DFT results

Task: estimate the PBEsol result for BaLaZr2O5 [P4/mmm].
Answer: conventional cell volume (Z = 1) 135.3 Å³ and volume per atom 15.03 Å³

Q: What does LDA give for SrPd$_{2}$Ga$_{2}$ [I4/mmm] (remark: doubtful: it relaxed to a cell whose proportions differ from the given one's by over 8%)?
A: The conventional cell volume is 188.3 Å³ and the number of atoms in the cell is 10.